At the DFT-r2SCAN level, the 193Ir Mössbauer spectrum of Zr5Ir (C2/m, monoclinic) shows an isomer shift against Ir metal (Ir) of 1.75 mm/s.
At the DFT-r2SCAN level, Cu2GaAlS4 (I-4) shows a mean electron effective mass of 0.22 m_e.
According to DFT-r2SCAN, Mn3TiN3 (Cmc21, orthorhombic) has a net magnetic moment of 0.00 μB/atom.
According to DFT-r2SCAN, K2UO4 (I4/mmm) has a formation energy of -2.85 eV/atom. In experiments on it, the formation enthalpy is -1921.3 kJ/mol (298 K).
At the r²SCAN+U level, Ba6Mg2CrTaMo2O18 (Immm) shows a net magnetic moment of 0.00 μB/atom.
At the HSE06+BSE level, strontium orthovanadate (C2, monoclinic) shows a binding energy of the lowest direct exciton of 1.908 eV, an energy of the lowest bright exciton of 3.875 eV and a refractive index at 589 nm with excitons of 2.001.
According to DFT-r2SCAN, the O 1s core level of Sr2CoMoO6 (C2/m) (reference: IrO2, in space group 136) has a binding energy from the valence band top of 529.19 eV, a binding energy shift of -0.81 eV, an initial state part of the shift of -1.73 eV and a screening part of the shift of 0.93 eV.
At the DFT-r2SCAN level, LaRh3Bi2 (P21/m, monoclinic) shows a wavelength (dip in reflectance) of 480 nm and a reflectance (dip in reflectance) of 40 %.
According to HSE06+BSE, Mg5ZnO6 (P-3m1, trigonal) has a binding energy of the lowest direct exciton of 0.613 eV and a refractive index at 589 nm with excitons of 1.859.
At the GW (G0W0@PBEsol) level, LiTiRhSn (F-43m, cubic) shows a calculated smallest direct gap of 1.798 eV.
According to r²SCAN with HSE06 band edges, the point defect V_O in Pr2MoB2O9 (P-1, triclinic) (2i, frac. coords. 0.36 0.06 0.38, growth conditions minimizing the defect's E_form) (remark: further charges may be stable) has a formation energy with Fermi level at valence band top (charge +2) of -2.54 eV, a formation energy with Fermi level at valence band top (charge +1) of -0.57 eV and a formation energy with Fermi level at valence band top (charge 0) of 2.77 eV.
According to rev-vdW-DF2, bismuth diselenide (C2/m, monoclinic) (-3.6% axial strain along [010] at fixed cross-section) has a hole mass (harmonic mean over directions) of 0.219 m_e, an energy relative to the unstrained cell of 8.175 meV/atom and a uniaxial stress, positive in tension of -2.672 GPa.